DFT results

Q: What does PBE+D3(BJ) give for WSSe (P3m1)?
A: The cell volume V (Z = 4) is 223.1 Å³.

Q: What does PBEsol give for orthorhombic copper zinc lead sulfide Cu₂ZnPbS₄ (No. 40)?
A: The cell volume V (32 atoms) is 647.2 Å³.

Q: What does r2SCAN+U give for hexagonal ordered Rb₀.₅Na₀.₅MoO₂ (No. 194)?
A: The cell volume V is 212.0 Å³ and the number of atoms in the cell is 16.

Q: What does r2SCAN+U give for monoclinic zinc chromium tungsten oxide Zn₁₆CrW₇O₃₂ (No. 5)?
A: The cell volume V (Z = 2) is 1464 Å³.

Q: What does r2SCAN give for rhombohedral HfTa₂SiC₄ (No. 160)?
A: The cell volume V (hexagonal axes, 24 atoms) is 259.9 Å³.

Q: What does PBEsol give for VAl (Cmmm)?
A: The cell volume V is 55.43 Å³ and the number of formula units Z is 2.

Task: estimate the PBEsol result for hexagonal tungsten dinitride (WN₂) (No. 194).
Answer: cell volume V 56.61 Å³, number of formula units Z 2 and volume per atom 9.434 Å³

Task: estimate the r2SCAN result for tetragonal vanadium niobium carbide V₃Nb₂C₅ (No. 139).
Answer: cell volume V 202.2 Å³ and number of atoms in the cell 20

Task: estimate the r2SCAN result for hexagonal Th-Ni compound ThNi₅ (No. 191).
Answer: cell volume V (Z = 1) 82.32 Å³

Task: estimate the PET-MAD-S 1.6 (machine-learned potential) result for cubic tin (Sn) (No. 221).
Answer: cell volume V 28.61 Å³ and number of atoms in the cell 1

Q: What does SevenNet-0 (machine-learned potential) give for rhombohedral strontium niobium oxide SrNbO₃ (No. 167)?
A: The cell volume V (hexagonal axes) is 407.4 Å³, the number of atoms in the cell is 30 and the volume per atom is 13.58 Å³.

Task: estimate the LDA result for Hf2PtNiGe2 (R3m).
Answer: cell volume V (hexagonal axes, Z = 3) 309.7 Å³

Q: What does r2SCANh give for kesterite copper zinc germanium sulfide (No. 82)?
A: The cell volume V is 296.5 Å³, the number of formula units Z is 2 and the volume per atom is 18.53 Å³.

Q: What does PBEsol give for trigonal barium zirconium tin oxide Ba₃ZrSn₂O₉ (No. 164)?
A: The cell volume V is 213.8 Å³, the number of atoms in the cell is 15 and the volume per atom is 14.26 Å³.

Task: estimate the r2SCAN result for rhombohedral ordered EuSb₀.₅As₀.₅ (No. 166).
Answer: cell volume V (hexagonal axes, 12 atoms) 366.5 Å³

Task: estimate the PBE result for cubic ordered Cs₀.₇₅K₀.₂₅I (No. 221).
Answer: cell volume V (8 atoms) 462.0 Å³ and volume per atom 57.75 Å³

Task: estimate the r2SCAN result for hexagonal calcium scandium boride CaSc₂B₆ (No. 191).
Answer: cell volume V 96.48 Å³, number of formula units Z 1 and volume per atom 10.72 Å³

Q: What does PBEsol give for GaAlN2 (C2/m)?
A: The cell volume V is 167.6 Å³, the number of atoms in the cell is 16 and the volume per atom is 10.47 Å³.

Task: estimate the LAK result for orthorhombic SiGeO₄ (No. 65).
Answer: cell volume V 103.4 Å³, number of formula units Z 2 and volume per atom 8.619 Å³

Task: estimate the r2SCAN+rVV10 result for monoclinic calcium bismuth sulfide CaBi₂S₄ (No. 12).
Answer: cell volume V (Z = 2) 386.8 Å³

Task: estimate the PBEsol result for tetragonal rubidium silver mercury selenide RbAgHgSe₂ (No. 119).
Answer: cell volume V 263.8 Å³ and number of formula units Z 2

Task: estimate the PBE0 result for Ca2Zr3O8 (C2/m).
Answer: cell volume V (26 atoms) 371.3 Å³

Q: What does PBEsol give for tetragonal lithium hydroxide (LiOH) (No. 129)?
A: The cell volume V is 53.16 Å³ and the number of atoms in the cell is 6.

Task: estimate the PET-MAD-S 1.6 (machine-learned potential) result for monoclinic Na₂PS₃ (No. 12).
Answer: cell volume V (24 atoms) 543.1 Å³ and volume per atom 22.63 Å³

Task: estimate the MACE-MPA-0 (machine-learned potential) result for tetragonal ordered Hf₀.₅Ti₀.₅S₂ (No. 115).
Answer: cell volume V 115.2 Å³, number of atoms in the cell 6 and volume per atom 19.20 Å³

Q: What does r2SCAN+rVV10 give for trigonal lead aluminum chloride Pb₂AlCl₇ (No. 157)?
A: The cell volume V is 298.7 Å³, the number of formula units Z is 1 and the volume per atom is 29.87 Å³.

Q: What does CHGNet 0.3.0 (machine-learned potential) give for tetragonal vanadium niobium oxide VNbO₄ (No. 113)?
A: The cell volume V (12 atoms) is 138.9 Å³.

Q: What does r2SCAN give for tetragonal titanium vanadium manganese arsenide Ti₂VMnAs₂ (No. 115)?
A: The cell volume V is 89.04 Å³ and the number of formula units Z is 1.

Q: What does r2SCAN+rVV10 give for orthorhombic Te₂SeO₇ (No. 31)?
A: The cell volume V (Z = 2) is 301.4 Å³ and the volume per atom is 15.07 Å³.

Task: estimate the r2SCAN+rVV10 result for Os4O5 (Cmcm).
Answer: cell volume V 431.9 Å³ and number of formula units Z 4

Task: estimate the r2SCAN+SOC result for trigonal Hg₃Be₃Se₄Te₂ (No. 156).
Answer: cell volume V (12 atoms) 296.3 Å³

Task: estimate the r2SCAN result for tetragonal Ti-Nb compound Ti₄Nb₉ (No. 87).
Answer: cell volume V 462.8 Å³ and number of formula units Z 2